Calculations on Na3Mg6Sc(PO4)6 (space group R-3c) with HSE06 yield a calculated Eg of 6.44 eV.
With evGW0@r2SCAN, we obtain for NaLi₃B₂F₁₀ (space group C2/m) (ε_biax = +1% in the (001) plane, all other strains zero) a calculated Eg of 12.57 eV.
Calculations on tantalum molybdenum sulfide (TaMoS₄) (space group Cm) with HSE06 yield a calculated Eg of 0.61 eV.
With HSE06, we obtain for MgCd₂Se₂S (space group Cmc2₁) a calculated Eg of 2.41 eV.
With PBEsol, we obtain for MgV2P2O10 (space group C2/m) (+2% uniaxial strain along [010]) a calculated Eg of 0.62 eV.
With sX-LDA, we obtain for Al3PAs2 (space group P63mc) (-3% uniaxial strain along [1-100]) a calculated Eg of 1.54 eV.
With HSE06, we obtain for lithium magnesium cadmium arsenide (Li₂MgCdAs₂) (space group P4̄m2) a calculated Eg of 1.54 eV.
With GAM, we obtain for Y₄CoIrPd intermetallic (space group P2/m) a calculated Eg of 0.00 eV.
With HSE06, we obtain for strontium cadmium oxide (SrCdO₂) (space group I4₁/amd) a calculated Eg of 2.70 eV.
Calculations on potassium thallium uranium sulfide (KTl₃U₂S₆) (space group C2/m) with HSE06 yield a calculated Eg of 1.94 eV.
Calculations on CsSbS₂ (space group P2₁/c) with HSE06 yield a calculated Eg of 2.62 eV.
With HSEsol, we obtain for CdMoTeO₆ (space group P4̄2₁m) a calculated Eg of 4.39 eV. Experimentally, CdMoTeO6 (P-421m) has a band gap of 3.59 eV (tetragonal).